r2SCAN+rVV10 gives Na2HfGeTe4 (space group P2/m) a unit cell volume of 228.0 Å³, a number of formula units Z of 1 and a volume per atom of 28.50 Å³.
DFT-r2SCAN predicts that K2Ca(SO4)2 (space group R-3m) has a cell volume (hexagonal axes, Z = 3) of 513.6 Å³.
r2SCAN+rVV10 predicts that Na2UTiTe4 (space group P2/m) has a cell volume V (Z = 1) of 236.7 Å³.
SevenNet-0 (machine-learned potential) predicts that GaAlTe<sub>3</sub> (space group No. 12) has a volume of the unit cell (Z = 4) of 600.3 Å³.
DFT-r2SCAN gives quadruple perovskite SmCu3Mn4O12 (space group Im-3) a volume of the unit cell (Z = 2) of 382.0 Å³.
LDA+U gives Cd<sub>2</sub>Mg<sub>2</sub>STe<sub>3</sub> (space group No. 156) a volume of the conventional unit cell of 240.4 Å³ and a number of atoms in the cell of 8.
DFT-r2SCAN predicts that Ge-IV has a unit cell volume of 338.6 Å³ and a number of atoms in the cell of 16.
DFT-PBEsol predicts that NbFe<sub>4</sub>Co (space group No. 216) has a unit cell volume (Z = 4) of 282.0 Å³.
r2SCAN+rVV10 predicts that Pb<sub>23</sub>CoSn<sub>8</sub>Te<sub>32</sub> (space group No. 8) has a unit cell volume (128 atoms) of 4292 Å³ and a volume per atom of 33.53 Å³.
PET-MAD-S 1.6 (machine-learned potential) gives MgZnSSe (space group P63mc) a volume of the unit cell of 182.3 Å³ and a number of atoms in the cell of 8.
DFT-HSE06 gives LiAuCl<sub>2</sub> (space group No. 23) a unit cell volume of 408.5 Å³ and a number of formula units Z of 4.
DFT-PBEsol predicts that SbAlP<sub>2</sub> (space group No. 160) has a unit cell volume (hexagonal axes) of 304.2 Å³, a number of formula units Z of 3 and a volume per atom of 25.35 Å³.
r2SCAN+SOC predicts that ZrTaGa<sub>4</sub> (space group No. 191) has a unit cell volume (Z = 1) of 100.0 Å³.
MACE-MPA-0 (machine-learned potential) gives InPbSe<sub>2</sub> (space group No. 123) a unit cell volume (4 atoms) of 112.6 Å³ and a volume per atom of 28.14 Å³.
PET-OMat-S (machine-learned potential) gives AuCuIn<sub>4</sub> (space group No. 97) a volume of the conventional unit cell of 261.8 Å³, a number of atoms in the cell of 12 and a volume per atom of 21.82 Å³.
DFT-r2SCAN predicts that Mg<sub>2</sub>In<sub>3</sub>Ga (space group No. 25) has a volume of the unit cell of 137.9 Å³ and a number of atoms in the cell of 6.
DFT-r2SCAN predicts that Sc<sub>3</sub>Sn (space group No. 139) has a unit cell volume (Z = 2) of 183.8 Å³.
DFT-r2SCAN gives Cs3AuO (space group P63/mmc) a unit cell volume (Z = 2) of 380.0 Å³.
MACE-MPA-0 (machine-learned potential) gives Fe<sub>4</sub>Pt<sub>5</sub> (space group No. 139) a cell volume V (Z = 2) of 258.4 Å³.
SevenNet-l3i5 (machine-learned potential) gives HfCoNi<sub>2</sub>Si<sub>4</sub> (space group No. 6) a unit cell volume of 110.0 Å³, a number of atoms in the cell of 8 and a volume per atom of 13.75 Å³.
DFT-r2SCAN predicts that InAlGa2Sb3As (space group #6) has a unit cell volume (8 atoms) of 232.1 Å³.
r2SCAN+rVV10 gives BaSrPb<sub>2</sub>Br<sub>8</sub> (space group No. 2) a unit cell volume of 444.1 Å³ and a number of formula units Z of 1.
r2SCAN+U predicts that SrLaTi<sub>2</sub>O<sub>6</sub> (space group No. 121) has a volume of the conventional unit cell (20 atoms) of 242.4 Å³.
DFT-r2SCAN predicts that Sr3AlGe2 (space group Pnma) has a cell volume of 729.8 Å³ and a number of atoms in the cell of 24.